CoGe$_2$ in Cmce by DFT-r2SCAN -> unit cell volume 338.9 Å³, number of formula units Z 8
Ba4Ce3HfO12 in R-3c by DFT-HSE06 -> unit cell volume (hexagonal axes) 1961 Å³, number of atoms in the cell 120
AgNbS$_2$ in R-3m by r²SCAN+rVV10 -> volume of the conventional unit cell (hexagonal axes, Z = 6) 436.6 Å³
SnGeO in Ama2 by r²SCAN+rVV10 -> volume of the conventional unit cell 2944 Å³, number of formula units Z 52
NaCrSe in P4/nmm by DFT-r2SCAN -> unit-cell volume (6 atoms) 122.3 Å³
Cd$_3$In in Pm-3m by DFT-r2SCAN -> cell volume (Z = 1) 90.70 Å³, volume per atom 22.68 Å³
Sc$_2$HfZr$_2$Co$_2$ in P1 by DFT-r2SCAN -> cell volume (14 atoms) 271.6 Å³, volume per atom 19.40 Å³
Ge$_4$Sn$_2$S$_4$TeSe in Cm by DFT-HSE06 -> cell volume 578.0 Å³, number of formula units Z 2
Mg2PbSnS4 in P2/m by DFT-HSE06 -> unit cell volume 172.9 Å³, number of formula units Z 1
BaLu2O4 in Cmcm by r²SCAN+rVV10 -> cell volume (28 atoms) 415.2 Å³
Y$_2$Cu$_2$Zn in Immm by PET-MAD-S 1.6 (machine-learned potential) -> conventional cell volume (Z = 2) 195.0 Å³, volume per atom 19.50 Å³
Ir$_3$PtAl$_4$ in P4/mmm by DFT-r2SCAN -> cell volume V (Z = 1) 109.7 Å³
Ag2ZrCl6 in P-31m by r²SCAN+rVV10 -> cell volume 214.8 Å³, number of formula units Z 1
PdAg in C2/m by DFT-HSE06 -> unit-cell volume (Z = 4) 129.7 Å³
ScInO3 in R3c by DFT-PBE -> unit-cell volume (hexagonal axes) 377.4 Å³, number of formula units Z 6
Zr2Mn3Ni in P63/mmc by DFT-r2SCAN -> volume of the unit cell (12 atoms) 193.6 Å³, volume per atom 16.13 Å³
HfRuRhAl in F-43m by DFT-PBEsol -> volume of the unit cell 238.3 Å³, number of atoms in the cell 16
CoNi7Si3Ge in Pm by DFT-PBEsol -> volume of the conventional unit cell 129.4 Å³, number of formula units Z 1, volume per atom 10.79 Å³
CdAl$_4$Sb$_4$S in R3m by DFT-r2SCAN -> unit-cell volume (hexagonal axes, Z = 3) 859.8 Å³, volume per atom 28.66 Å³
Ba$_4$P$_2$ClBr in P2/m by r²SCAN+D4 -> unit cell volume 290.2 Å³, number of formula units Z 1
Na$_2$HgSiO$_4$ in Pc by HSEsol -> volume of the unit cell 219.5 Å³, number of atoms in the cell 16
ScHf4N4 in I4/m by DFT-r2SCAN -> unit-cell volume 232.0 Å³, number of atoms in the cell 18
Li2Ba2P in P63/mmc by DFT-r2SCAN -> unit-cell volume 375.2 Å³, number of formula units Z 2
TiZr$_2$TaSe$_8$ in P2/m by r²SCAN+D3(BJ)+SOC -> volume of the unit cell (12 atoms) 284.3 Å³, volume per atom 23.69 Å³
PtNiGeSi in P2$_1$/m by PET-OMat-S (machine-learned potential) -> cell volume (8 atoms) 117.2 Å³
LiGe in Immm by DFT-r2SCAN -> unit cell volume (Z = 4) 158.6 Å³
Cs$_2$VI$_6$ in R-3m by r²SCAN+U+rVV10 -> conventional cell volume (hexagonal axes, Z = 3) 1096 Å³
PdP$_2$ in C2/c by DFT-PBE -> cell volume V 206.4 Å³, number of atoms in the cell 12
RhCdH in P4/mmm by DFT-r2SCAN -> unit cell volume 36.48 Å³, number of atoms in the cell 3
TiCuAs$_2$ in P4/nmm by DFT-PBE -> cell volume 126.6 Å³, number of formula units Z 2
MgCdZn$_2$S$_3$Se in Cm by optB88-vdW -> unit cell volume (16 atoms) 366.6 Å³
wurtzite InAs in P6$_3$mc by r²SCAN+D3(BJ) -> conventional cell volume 111.8 Å³, number of formula units Z 2